When MgScGa6 (P4/mmm, no. 123) is calculated with SOGGA11, the volume of the unit cell is 149.4 Å³, the number of formula units Z is 1 and the volume per atom is 18.68 Å³.